## α-Al2O3 (R-3c), Cl on O's site next to Cl on O's site
r2SCAN results
metastable (+/2+) charge transition level above the VBM: 6.39 eV
metastable (0/+) charge transition level above the VBM: 6.29 eV

## CsLaCdPo3 (Cmcm)
r2SCAN+rVV10 results
formation energy relative to the convex hull: 0.0 meV/atom
cohesive energy per atom: 3.43 eV/atom
density ρ: 6.78 g/cm^3
DFT+SOC formation energy: -1.063 eV/atom